Calculated properties

| Crystal | Symmetry | Functional | Unit cell volume [Å³] | Number of formula units Z |
|---|---|---|---|---|
| AgCu2AuSn2 | I4mm | PBEsol | 213.9 | 2 |